HSE06 gives Mn2O6V in P42/mnm a computed minimum vertical gap between the valence and conduction bands of 1.69 eV.

r²SCAN gives AgAu2 in Pnma a bare plasma frequency ωpl of 7.43 eV, a √⟨v_F²⟩ of 11.9 ×10⁵ m/s, a resistivity–mean free path product (ρλ) of 11.2 ×10⁻¹⁶ Ω m², a minimum plasma frequency of 6.88 eV, a Drude plasma energy (maximum over directions) of 7.70 eV and a ρλ along the most favorable axis of 10.6 ×10⁻¹⁶ Ω m².

the Boltzmann equation for a metal (on r2SCAN's electron-phonon coupling, with PBEsol's spin-orbit correction) gives Hf2ZrIrN in Cmcm an electron mean free path λ at 300 K (r2SCAN, with any SOC correction) of 4.9 nm, a resistivity due to electron-phonon scattering at 300 K of 47.49 μΩ·cm, an electrical resistivity of a square nanowire 8 nm wide at 300 K (r2SCAN, with any SOC correction) of 42.3 μΩ·cm, a Drude momentum relaxation time of electrons at 300 K in r2SCAN, with any spin-orbit coupling correction included of 11.0 fs, a resistivity anisotropy ρ_max/ρ_min (r2SCAN, with any spin-orbit correction) of 2.63 and a phonon-limited resistivity at 300 K along the most conductive direction (r2SCAN, with any spin-orbit correction) of 30.98 μΩ·cm.

r2SCAN+rVV10 gives C13H7F4N in Pc an electron effective mass m* of 5.50 mₑ.

PBE0 predicts that N on O's site next to a vacancy of Ga in β-Ga2O3 in C2/m (remark: N_O–v_Ga(+1) can rearrange into a lower defect; N_O–v_Ga can rearrange into a lower defect) has a trap level Et − Ev (+/3+) of 2.51 eV and a trap level Et − Ev (3-/+) of 3.39 eV.

r2SCAN+rVV10 gives Im-3m Li(100) on Pm-3m Ba3SnO(100) a work of separation of 1.03 J m⁻², a d_min (film–substrate) of 2.76 Å and a contact potential difference Φ(Li) − Φ(Ba3SnO) of 0.0493 eV.

r²SCAN predicts that Cu5Mn3 in Cmmm has a K0 of 124 GPa.

HSE06 predicts that an Ag3AuIn8(111) slab in Pm-3m (11.4 Å thick film) (remark: doubtful: it includes the strain energy of another functional's geometry) has a surface energy of 0.54 J m⁻².